r2SCAN run on Sc2Au3Al5 [Cmc21] finished: mean Bader charge (Sc) = 1.56 e, mean Bader charge (Au) = -3.46 e, mean Bader charge (Al) = 1.45 e
r2SCAN+U run on Cs3PbCo2F9 [P-3m1] finished: mean Bader charge (Cs) = 0.91 e, mean Bader charge (Pb) = 1.58 e, mean Bader charge (Co) = 1.54 e, mean Bader charge (F) = -0.82 e
r2SCAN+U run on NiSO4 [Pmn21] finished: mean Bader charge (Ni) = 1.46 e, mean Bader charge (S) = 4.08 e, mean Bader charge (O) = -1.38 e
r2SCAN run on ScHfZr2 [R3m] finished: mean Bader charge (Hf) = 0.00 e, mean Bader charge (Zr) = -0.37 e
r2SCAN run on LaNi4Cu8 [I4/mmm] finished: mean Bader charge (La) = 1.53 e, mean Bader charge (Ni) = -0.24 e, mean Bader charge (Cu) = -0.07 e
r2SCAN run on VPt7 [I4/mmm] finished: mean Bader charge (V) = 1.44 e, mean Bader charge (Pt) = -0.21 e
r2SCAN run on Sr3IrC4 [C2/m] finished: mean Bader charge (Sr) = 1.44 e, mean Bader charge (Ir) = -0.74 e, mean Bader charge (C) = -0.89 e
r2SCAN run on Ga2Sn [P63/mmc] finished: mean Bader charge (Ga) = -0.06 e, mean Bader charge (Sn) = 0.13 e
r2SCAN+rVV10 run on RbNaIrCl6 [P312] finished: mean Bader charge (Rb) = 0.89 e, mean Bader charge (Na) = 0.88 e, mean Bader charge (Ir) = 1.29 e, mean Bader charge (Cl) = -0.51 e
r2SCAN run on ZnGa6Al12 [R-3] finished: mean Bader charge (Zn) = -0.96 e, mean Bader charge (Ga) = -0.62 e, mean Bader charge (Al) = 0.39 e
r2SCAN+U run on LuUO4 [R-3m] finished: mean Bader charge (Lu) = 2.26 e, mean Bader charge (U) = 2.87 e, mean Bader charge (O) = -1.28 e
r2SCAN+rVV10 run on C4H16N2O10 [P-1] finished: mean Bader charge (C) = 1.02 e, mean Bader charge (H) = 0.46 e, mean Bader charge (O) = -0.91 e, mean Bader charge (N) = -1.15 e